First-principles data

Within GFN1-xTB (tight binding), beta-tin Ge (space group I41/amd) is found to have a cell volume V (4 atoms) of 76.94 Å³.
GdBi2O4I (space group P4/mmm) was studied in PET-OMat-S (machine-learned potential), where its cell volume V (8 atoms) equals 154.0 Å³.
Within PET-OMat-S (machine-learned potential), MgCdTe₂ (space group R3m) is found to have a cell volume V (hexagonal axes) of 425.1 Å³ and a number of formula units Z of 3.
Within revPBE, sodium bromide (space group Pm3̄m) is found to have a cell volume V of 54.87 Å³ and a number of formula units Z of 1.
Within r2SCAN meta-GGA, arsenic telluride (space group P2₁/c) is found to have a cell volume V of 661.2 Å³ and a number of formula units Z of 4.
Within HSE06 hybrid DFT, Nb2Cu (space group I4/mcm) is found to have a cell volume V (Z = 4) of 191.5 Å³.
open-framework silicon (Si24) was studied in CHGNet 0.3.0 (machine-learned potential), where its cell volume V equals 532.0 Å³ and its number of atoms in the cell equals 24.
Within MACE-MPA-0 (machine-learned potential), Sn₂HfGeSi₂N₈ (space group Cm) is found to have a cell volume V (Z = 2) of 313.7 Å³.
ReMoO6 (space group P4/nmm) was studied in PET-MAD-S 1.6 (machine-learned potential), where its cell volume V (16 atoms) equals 214.5 Å³.
Within r2SCAN meta-GGA, CaMgAl (space group Cmcm) is found to have a cell volume V of 583.7 Å³, a number of formula units Z of 8 and a volume per atom of 24.32 Å³.
MnCoPd₂ (space group Pmmm) was studied in PET-OMat-S (machine-learned potential), where its cell volume V (4 atoms) equals 56.20 Å³.
Rb₈Ta₆O₁₉ (space group I4/m) was studied in r2SCAN meta-GGA, where its cell volume V equals 1280 Å³ and its number of formula units Z equals 2.
Within DFT (PBEsol), NiIr (space group P4/mmm) is found to have a cell volume V (2 atoms) of 24.59 Å³.
Within r2SCAN meta-GGA, BaAg2MgF6 (space group P21/c) is found to have a cell volume V (Z = 2) of 304.0 Å³.
Within r2SCANh, Li2ZnSnS4 (space group Pc) is found to have a cell volume V of 341.8 Å³ and a number of formula units Z of 2.
Cd₄HgSe₂Te₃ (space group R3m) was studied in PET-MAD-S 1.6+D3(BJ) (machine-learned potential), where its cell volume V (hexagonal axes) equals 964.3 Å³ and its number of formula units Z equals 3.
Within DFT (PBEsol), gallium niobate (space group Pmc2₁) is found to have a cell volume V of 192.3 Å³, a number of atoms in the cell of 12 and a volume per atom of 16.02 Å³.
Within r2SCAN+rVV10, OsBr₂Cl₂ (space group Cmmm) is found to have a cell volume V (Z = 2) of 252.8 Å³ and a volume per atom of 25.28 Å³.
MoIrCu₂Al₂ (space group Fmm2) was studied in HSE06 hybrid DFT, where its cell volume V equals 332.5 Å³ and its number of atoms in the cell equals 24.
TaW₂ (space group I4/mmm) was studied in DFT (PBEsol), where its cell volume V (6 atoms) equals 97.50 Å³.
KBaCu2Sb2 (space group P-3m1) was studied in r2SCAN+rVV10, where its cell volume V equals 173.0 Å³ and its number of atoms in the cell equals 6.
Within DFT (PBE), cubic perovskite cesium lead fluoride is found to have a cell volume V of 117.7 Å³ and a number of atoms in the cell of 5.
NiAgBi₂ (space group P3̄m1) was studied in r2SCAN+rVV10, where its cell volume V (Z = 1) equals 88.60 Å³.
Within DFT (PBEsol), HfTi₂Mo₃N₆ (space group P3m1) is found to have a cell volume V of 119.9 Å³ and a number of atoms in the cell of 12.
SrPbHfTiO₆ (space group I4̄) was studied in LDA+U, where its cell volume V (20 atoms) equals 250.0 Å³.
Within DFT (PBE), BaSrHf₂O₆ (space group P4/mmm) is found to have a cell volume V of 145.5 Å³ and a number of formula units Z of 1.
La₄PdO₈ (space group Cmmm) was studied in DFT (PBEsol), where its cell volume V (26 atoms) equals 363.4 Å³.
Within r2SCAN meta-GGA, Na₂CoVO₄ (space group Pc) is found to have a cell volume V of 214.6 Å³ and a number of atoms in the cell of 16.
Within r2SCAN meta-GGA, Cu2InF8 (space group I422) is found to have a cell volume V (22 atoms) of 270.2 Å³ and a volume per atom of 12.28 Å³.
NbTaSi₂ (space group Immm) was studied in DFT (PBEsol), where its cell volume V equals 123.0 Å³ and its number of formula units Z equals 2.
C₃H₅N₇O₇ (space group Pc) was studied in r2SCAN+rVV10, where its cell volume V equals 422.0 Å³ and its number of formula units Z equals 2.
BaSrAs₂ (space group P6̄m2) was studied in SevenNet-0 (machine-learned potential), where its cell volume V equals 135.9 Å³ and its number of atoms in the cell equals 4.